Calculated properties

crystal & symmetry & system & method & intragrain lattice thermal conductivity along a for a grain size of 100 nm [W/(m·K)] & lattice thermal conductivity along the b axis within a single 100 nm grain [W/(m·K)] & lattice thermal conductivity along the c axis within a single 100 nm grain [W/(m·K)] \\
\hline
CaAu$_{2}$F$_{8}$ & I422 & at 600 K & r2SCAN meta-GGA & 0.98 & 0.98 & 1.5 \\
CuGaTeSe & Cc & at 600 K & r²SCAN+rVV10 & 2.3 & 2.2 & 2.3 \\
Sr$_{3}$InRhO$_{6}$ & R-3c & at 600 K & r2SCAN meta-GGA & 1.9 & 1.9 & 3.4 \\
mullite-type BiMn$_{2}$O$_{5}$ & - & at 600 K & r²SCAN+U & 1.8 & 2.6 & 2.7 \\
Cr$_{2}$SiO$_{4}$ & Fddd & at 600 K & r²SCAN+U & 5.3 & 2.3 & 7.3 \\
Fe$_{14}$O$_{15}$ & P-1 & at 600 K & r²SCAN+U & 2.6 & 2.7 & 2.6 \\
IrF$_{4}$ & Fdd2 & at 300 K & r2SCAN meta-GGA & 3.4 & 4.0 & 1.6 \\
ZrCuSiAs-type CaFeAsF & - & at 300 K & r2SCAN meta-GGA & 6.4 & 6.4 & 2.2 \\
Li$_{2}$PdP$_{2}$O$_{7}$ & Imma & at 600 K & r2SCAN meta-GGA & 1.8 & 2.9 & 1.4 \\
CuPdF$_{4}$ & P2$_{1}$/c & at 300 K & r²SCAN+rVV10 & 6.6 & 3.2 & 1.2 \\
CsGaS$_{2}$-mC16 & C2/c & at 300 K & r²SCAN+rVV10 & 1.0 & 0.56 & 3.4 \\
BaGeSiS$_{4}$ & P2$_{1}$/m & at 300 K & r²SCAN+rVV10 & 1.2 & 2.1 & 0.86 \\